First-principles data

Within r²SCAN+SOC, electrons in LiBaAs [P-6m2] (remark: The undoped crystal's own electrons and holes change the coefficient by 10 μV/K or more up to 10¹⁸ per cm³ at 900 K, and the second set's often at heavier doping and lower temperature too. Those values hang on the gap, and on giving electrons and holes the same relaxation time. r2SCAN usually makes a gap too narrow. HSE06 gives these bands a gap of 1.20 eV) is found to have a Seebeck coefficient at 900 K (doping 1e+18 per cm³) of -594 μV/K, a Seebeck coefficient at 900 K (doping 1e+19 per cm³) of -444 μV/K, a Seebeck coefficient at 900 K (doping 1e+20 per cm³) of -281 μV/K and a Seebeck coefficient at 900 K (doping 1e+21 per cm³) of -184 μV/K.
Positive charge carriers (holes) in Sr$_{2}$NbO$_{3}$N [No. 63] was studied in r²SCAN+SOC (remark: The undoped crystal's own electrons and holes change the coefficient by 10 μV/K or more up to 10¹⁸ per cm³ at 900 K, and the second set's often at heavier doping and lower temperature too. Those values hang on the gap, and on giving electrons and holes the same relaxation time. r2SCAN usually makes a gap too narrow. HSE06 gives these bands a gap of 1.52 eV), where its Seebeck coefficient at 900 K (doping 1e+18 per cm³) equals 455 μV/K, its Seebeck coefficient at 900 K (doping 1e+19 per cm³) equals 424 μV/K, its Seebeck coefficient at 900 K (doping 1e+20 per cm³) equals 229 μV/K and its Seebeck coefficient at 900 K (doping 1e+21 per cm³) equals 63 μV/K.
Within r²SCAN+SOC, electrons in Ga7S10 [R32] is found to have a Seebeck coefficient at 900 K (doping 1e+18 per cm³) of -713 μV/K, a Seebeck coefficient at 900 K (doping 1e+19 per cm³) of -515 μV/K, a Seebeck coefficient at 900 K (doping 1e+20 per cm³) of -317 μV/K and a Seebeck coefficient at 900 K (doping 1e+21 per cm³) of -124 μV/K.
Positive charge carriers (holes) in Li$_{2}$CN$_{2}$ (lithium cyanamide) [No. 139] was studied in HSE06+SOC, where its Seebeck coefficient at 900 K (doping 1e+18 per cm³) equals 760 μV/K, its Seebeck coefficient at 900 K (doping 1e+19 per cm³) equals 562 μV/K, its Seebeck coefficient at 900 K (doping 1e+20 per cm³) equals 365 μV/K and its Seebeck coefficient at 900 K (doping 1e+21 per cm³) equals 179 μV/K.
Positive charge carriers (holes) in Hg$_{2}$ZnS$_{3}$ [No. 156] was studied in r²SCAN+SOC (remark: The undoped crystal's own electrons and holes change the coefficient by 10 μV/K or more up to 10¹⁹ per cm³ at 600 K and up to 10¹⁹ at 900 K, and the second set's often at heavier doping and lower temperature too. Those values, of which some even have their sign reversed, hang on the gap, and on giving electrons and holes the same relaxation time. r2SCAN usually makes a gap too narrow. HSE06 gives these bands a gap of 0.97 eV), where its Seebeck coefficient at 900 K (doping 1e+18 per cm³) equals -143 μV/K, its Seebeck coefficient at 900 K (doping 1e+19 per cm³) equals 132 μV/K, its Seebeck coefficient at 900 K (doping 1e+20 per cm³) equals 289 μV/K and its Seebeck coefficient at 900 K (doping 1e+21 per cm³) equals 123 μV/K.
Within HSE06+SOC, holes in AgMgGaTe3 [Cm] is found to have a Seebeck coefficient at 900 K (doping 1e+18 per cm³) of 582 μV/K, a Seebeck coefficient at 900 K (doping 1e+19 per cm³) of 435 μV/K, a Seebeck coefficient at 900 K (doping 1e+20 per cm³) of 241 μV/K and a Seebeck coefficient at 900 K (doping 1e+21 per cm³) of 73 μV/K.
Electrons in GeO [Pmn21] was studied in r²SCAN+SOC, where its Seebeck coefficient at 900 K (doping 1e+18 per cm³) equals -659 μV/K, its Seebeck coefficient at 900 K (doping 1e+19 per cm³) equals -465 μV/K, its Seebeck coefficient at 900 K (doping 1e+20 per cm³) equals -270 μV/K and its Seebeck coefficient at 900 K (doping 1e+21 per cm³) equals -106 μV/K.
Within HSE06+SOC, positive charge carriers (holes) in SiO$_{2}$ (silica) [No. 14] is found to have a Seebeck coefficient at 900 K (doping 1e+18 per cm³) of 812 μV/K, a Seebeck coefficient at 900 K (doping 1e+19 per cm³) of 614 μV/K, a Seebeck coefficient at 900 K (doping 1e+20 per cm³) of 416 μV/K and a Seebeck coefficient at 900 K (doping 1e+21 per cm³) of 224 μV/K.